| Compound | Symmetry | Functional | Remark | Magnetic moment [μB/formula unit] |
|---|---|---|---|---|
| cubic MnNi$_{2}$Si | Fm$\bar{3}$m | DFT (PBEsol) | - | 3.73 |
| hexagonal Ba$_{5}$Tl$_{2}$In$_{3}$Pb | P$\bar{6}$m2 | r2SCAN meta-GGA | - | 0.00 |
| rhombohedral Y$_{2}$CoMnO$_{6}$ | R$\bar{3}$ | r2SCAN meta-GGA | doubtful: the run may have ended in a false, metastable or unconverged electronic or spin state | 0.00 |
| orthorhombic Mn$_{2}$SnSe$_{4}$ | Cmmm | DFT-LDA | - | 0.00 |
| CaTi4O8 | R-3m | DFT (PBE) | another spin order may be lower | 0.98 |
| Ca3As4 | P21/c | r2SCAN meta-GGA | - | 0.00 |
| monoclinic ZrTa$_{3}$H$_{4}$ | P2/m | r2SCAN meta-GGA | - | 0.00 |
| TiInCs2H6 | Fm-3m | revPBE | another spin order may be lower | 1.0 |